compound & symmetry & system & method & remark & result & experimental value \\
\hline
MnNiK$_2$S$_4$ & Fddd & - & DFT-r2SCAN & - & energy of formation -0.97 eV per atom & - \\
NpCeRb$_2$N$_4$ & P2/m & - & r²SCAN shifted to the HSE06 gap & - & theoretical onset above band gap 0.27 eV; onset of direct absorption at 10 per μm 2.99 eV; direct absorption at 589 nm 0.00 per μm; efficiency of an ideal solar cell 0.5 μm thick by direct absorption 11.5 % & - \\
SnGe2As3 & C2/m & at 600 K & r²SCAN+rVV10 & - & median free path (heat carriers) 40 nm; median speed (heat carriers) 1.9 km/s; median lifetime (heat carriers) 20 ps & - \\
Ti$_4$Cr$_2$Ba$_2$O$_{13}$ & C2/m & - & r²SCAN+U & - & energy of formation -3.15 eV per atom & - \\
Pd$_2$FeMg & Pmmm & - & TPSS & not the ground state & density of states within about 0.4 eV of the Fermi level 0.616 states/eV per atom; spin polarisation near the Fermi level -61.77 %; largest spin moment on one atom 3.194 μB & - \\
Ta$_2$K$_3$PO$_9$ & P$\bar{3}$m1 & - & MACE-MPA-0 (machine-learned potential) & without LO-TO splitting & top optical phonon 890 cm⁻¹ & - \\
Sn$_2$Au$_2$Sr$_3$ & C2/m & - & DFT-r2SCAN & - & elastic constant (C11) 72.1 GPa; elastic constant (C12) 30.4 GPa; elastic constant (C13) 28.7 GPa; elastic constant (C22) 65.1 GPa; elastic constant (C23) 31.1 GPa; elastic constant (C33) 71.4 GPa & - \\
K$_4$GeSe$_4$ & P$\bar{4}$3n & chromium atom occupying a germanium lattice site, position 2a, x/a = 0, y/b = 0, z/c = 0 & r²SCAN+rVV10 with HSE06 band edges & - & zero phonon line (hole capture at charge -1) 2.46 eV; relaxation energy (hole capture at charge -1) 0.61 eV; mean phonon energy (hole capture at charge -1) 23 meV; lower bound on the Huang Rhys factor (hole capture at charge -1) 26.7; emission peak if radiative (hole capture at charge -1) 1.85 eV & - \\
AlLi$_5$S$_4$ & P2$_1$/m & - & DFT-HSE06 & - & theoretical band gap 4.68 eV & - \\
AcPbO$_2$I & P2$_1$/m & - & DFT-HSE06 & - & theoretical band gap 3.88 eV & - \\
BaHTe & R3m & - & r²SCAN+rVV10 & - & theoretical least direct gap 2.68 eV; theoretical band gap with spin-orbit coupling 2.25 eV & - \\
Sn2IF3 & Cmcm & - & DFT-r2SCAN & - & electrons per atom (filled shells, F 2p) 5.6; band centre from the valence band top (filled shells, F 2p) -5.32 eV & - \\
La$_2$GeWO$_8$ & I$\bar{4}$ & - & DFT-r2SCAN & - & energy above hull 0.0 meV/atom; cohesive energy 6.47 eV/atom; density 6.70 g/cm³; formation energy with spin-orbit coupling -2.930 eV/atom & - \\
cubic ErAuSn(100)/cubic RbBr(100) junction & - & - & r²SCAN+rVV10 with HSE06 band edges & 4f levels left out & valence offset (film less substrate) 4.87 eV; conduction offset (film less substrate) -0.46 eV & - \\
platinum disulfide & R$\bar{3}$m & vacant sulfur site, at the defect's most favorable μ limit & r²SCAN+rVV10 with HSE06 band edges & - & formation energy with Fermi level in mid gap 1.83 eV & - \\
FeKP$_2$S$_7$ & C2 & - & DFT-r2SCAN & - & mean electron mass 5.40 electron masses & - \\
HfCaGeO$_5$ & C2/c & - & DFT-r2SCAN & doubtful & hole mass (harmonic mean over directions) 0.893 m_e & - \\
NiCuO$_2$ & C2/m & (001) biaxial strain, ε = +0.5% & N12 & - & net moment 0.25 μB per atom & - \\
Au$_2$SnF$_8$ & P$\bar{1}$ & two-dimensional (2D) nanosheet, 1-layer & r²SCAN+D3(BJ) & - & cleavage energy 0.32 J/m² & - \\
β-zinc oxalate & - & - & DD-RSH-CAM with spin-orbit coupling & - & theoretical excess of the least direct gap over the band gap by DD-RSH-CAM 0.07 eV & - \\
Al$_2$HfO$_5$ glass & - & titanium atom occupying a hafnium site & DFT-HSE06 & this method missed its lab check; a learned potential made the glass & standard deviation over sites of the vertical level above valence band (charge 0 to -1) 0.52 eV; standard deviation over sites of the vertical level above valence band (charge -1 to 0) 0.37 eV; standard deviation over sites of the vertical level above valence band (charge -2 to -1) 0.27 eV & - \\
TaRb$_3$Cl$_7$ & P4/mbm & - & r²SCAN+rVV10 & - & sizes of spin moments (with spin-orbit coupling, Ta) 0.51 μB; net spin moment (with spin-orbit coupling) 0.95 μB per formula unit & - \\
Rb$_2$HAsO$_4$·6H$_2$O & Cc & - & DFT-r2SCAN & - & electrons per atom (filled shells, Rb 4p) 6.0; band centre from the valence band top (filled shells, Rb 4p) -8.00 eV; electrons per atom (filled shells, H 1s) 0.4; band centre from the valence band top (filled shells, H 1s) -6.17 eV; electrons per atom (filled shells, As 4s) 0.5; band centre from the valence band top (filled shells, As 4s) -7.93 eV & - \\
GaTi$_4$C$_3$ MAX phase & - & niobium atom occupying a titanium lattice site (3-fold site), dopant: Nb, 3.12% & DFT-PBEsol & - & density of states within about 0.4 eV of the Fermi level 0.265 states/eV per atom & - \\
Zn$_3$LaAs$_3$ & P6$_3$/mmc & - & DFT-r2SCAN & - & distance to the next valence band 0.00 eV & - \\
IrSb$_3$S$_6$ & P2$_1$/m & - & r²SCAN+rVV10 & - & shear modulus 21.5 GPa; Young's modulus 54.0 GPa; Poisson ratio 0.26; density 5.51 g/cm³; hydrostatic bulk modulus 32.9 GPa; universal anisotropy index 1.7 & - \\
Zn$_2$HgCd$_3$Te$_5$Se & Cm & - & optPBE-vdW & - & energy of formation -0.40 eV per atom & - \\
silica & C222$_1$ & - & r²SCAN shifted to the HSE06 gap & - & refractive index at long wavelengths 1.45; electronic permittivity 2.11; refractive index at 589 nm 1.46; birefringence at long wavelengths 0.004; birefringence at 589 nm 0.004; Abbe number 90 & size of the birefringence 0.003 (α-tridymite, at 589 nm); SiO2 (amorphous): electronic permittivity 2.25; SiO2 (quartz): refractive index 1.544 (white light) \\
CrFeF$_6$ & R$\bar{3}$ & temperature: 600 K & r²SCAN+U & - & median free path (heat carriers) 10 nm; median speed (heat carriers) 3.4 km/s; median lifetime (heat carriers) 2.6 ps & - \\
Zn$_8$Pt & I4/mmm & +2% biaxial strain parallel to (001), zero out-of-plane strain & DFT-r2SCAN & - & theoretical band gap 0.00 eV & - \\
calcium acid pyrophosphate & C2/c & carbon atom occupying an oxygen lattice site, Wyck. 4e, frac. coords 0 0.53 0.25, defect's lowest-energy growth limit & r²SCAN with HSE06 band edges & further charges may be stable & formation energy with Fermi level at valence band top (charge -2) 14.18 eV & - \\
AuCuSr$_2$O$_4$ & P4/mmm & - & MACE-MPA-0 (machine-learned potential) & without LO-TO splitting & top optical phonon 606 cm⁻¹ & - \\